DFT results

crystal & space group & theory & result \\
\hline
ordered GaP₀.₅As₀.₅ & Cm, #8 & r²SCAN & unit cell volume (24 atoms) 514.5 Å³; volume per atom 21.44 Å³ \\
AlB₅N₆ & Cm, #8 & MACE-MPA-0 (machine-learned potential) & cell volume (24 atoms) 158.6 Å³ \\